DFT results

* AlNbTiC (space group P-6m2): PET-OMAD-S (machine-learned potential) unit cell volume 111.4 Å³, number of formula units Z 2
* TaAl2 (space group P6422): DFT-PBEsol conventional cell volume (Z = 3) 148.3 Å³
* AlSrGe (space group P-6m2): DFT-r2SCAN volume of the conventional unit cell (Z = 1) 76.35 Å³
* Hg<sub>2</sub>Pb<sub>3</sub>S<sub>3</sub>Te<sub>2</sub> (space group R3m): DFT-HSE06 unit cell volume (hexagonal axes, 30 atoms) 811.8 Å³
* In<sub>7</sub>N<sub>4</sub>P<sub>3</sub> (space group R3m): DFT-PBEsol unit cell volume (hexagonal axes) 811.9 Å³, number of formula units Z 3
* Zn<sub>8</sub>S<sub>5</sub>Se<sub>3</sub> (space group P3m1): DFT-PBEsol volume of the conventional unit cell 326.4 Å³, number of atoms in the cell 16, volume per atom 20.40 Å³
* Ir<sub>9</sub>Cr<sub>3</sub>Tm<sub>2</sub>As<sub>7</sub> (space group P-6): DFT-PBE unit cell volume (Z = 1) 339.8 Å³, volume per atom 16.18 Å³
* UAg<sub>2</sub>Rb<sub>2</sub>Se<sub>4</sub> (space group C2/m): r2SCAN+rVV10 unit cell volume (Z = 2) 500.9 Å³
* Cs2MgCdAu2Te4 (space group C222): r2SCANh cell volume V 739.6 Å³, number of formula units Z 2, volume per atom 36.98 Å³
* Sn<sub>2</sub>PuInCl<sub>8</sub> (space group P-1): r2SCAN+U unit cell volume 386.3 Å³, number of formula units Z 1
* FeLiH<sub>4</sub> (space group Cmmm): WC volume of the conventional unit cell (12 atoms) 87.93 Å³
* Ta<sub>2</sub>O<sub>5</sub> (space group Pbam): SevenNet-l3i5+D3(BJ) (machine-learned potential) cell volume V (Z = 2) 238.4 Å³